DFT results

Cd2ZnHgS4 (cadmium zinc mercury sulfide) (space group No. 6), 1/1 superlattice / mBJ / conduction-band effective mass 0.22 m₀
C4H3N3 (space group No. 7), ε = +4.5% along [001], all other strain components zero / r²SCAN+D3(BJ) / conduction-band effective mass 3.63 m₀
Li2Ba2PuO6 (lithium barium plutonium oxide) (space group No. 166) / DFT-r2SCAN / conduction-band effective mass 40.00 m₀
Rb3TbY2S6 (space group C2/m) / r²SCAN+rVV10 / conduction-band effective mass 0.55 m₀
Ra3CdTa2O9 (space group P-3m1) / DFT-r2SCAN / conduction-band effective mass 1.50 m₀
NaKH2 (space group R3m) / WC (remark: doubtful) / conduction-band effective mass 0.48 m₀
ORa3S5Sr3 (space group No. 8) / DFT-PBEsol (remark: doubtful) / conduction-band effective mass 0.45 m₀
MgSc2SiN4 (space group I-42m) / mBJ / conduction-band effective mass 1.16 m₀
C28H24N2O4S4 (space group No. 2), 0.5 GPa / optB88-vdW / conduction-band effective mass 2.06 m₀
Ga2H2O9STe (space group No. 11) / r²SCAN+rVV10 / conduction-band effective mass 3.30 m₀
TlPt2Se3 (space group P-3m1) / DFT-r2SCAN / conduction-band effective mass 0.39 m₀
monoclinic FOSc (space group No. 14), +2% biaxial strain parallel to (001), zero out-of-plane strain / DFT (LDA) (remark: doubtful) / conduction-band effective mass 2.61 m₀
Cs6H4ClF (space group C2/m) / optB88-vdW / conduction-band effective mass 0.51 m₀
C10H6S2 (space group P-1) / SCC-DFTB+LJ (tight binding) (remark: doubtful) / conduction-band effective mass 7.26 m₀
S2SeSn2TeZn2 (space group No. 6) / rev-vdW-DF2 / conduction-band effective mass 0.27 m₀
BaAcSbTe (space group R3m) / r²SCAN+rVV10 / conduction-band effective mass 0.31 m₀